{"formula": "FeTaNbO6", "sg": "P42nm, No. 102", "xc": "r2SCAN+U shifted to the HSE06 gap", "long-wavelength limit of the optical refractive index n∞": 2.34, "high-frequency dielectric constant ε∞": 5.46, "refractive index at a wavelength of 589 nm": 2.48, "birefringence in the long-wavelength limit": 0.085, "birefringence value (Δn) at λ = 589 nm": 0.137, "E_onset (direct absorption, α = 1/μm) [eV]": 2.57}
{"formula": "Ca2PtAl", "sg": "R3m, No. 160", "xc": "r2SCAN+rVV10", "width of the photon-energy range with hyperbolic dispersion [eV]": 0.00, "mean imaginary part of the interband dielectric function from 800 to 2500 nm": 22}
{"formula": "MnSi4", "sg": "Im-3m, No. 229", "xc": "DFT-r2SCAN", "remark": "doubtful", "formation energy per atom [eV per atom]": 0.19}
{"formula": "Fe3NiN4", "sg": "P-43m, No. 215", "xc": "AM05", "electronic DOS in a window of about ±0.2 eV centered on the Fermi energy [states/eV per atom]": 0.593}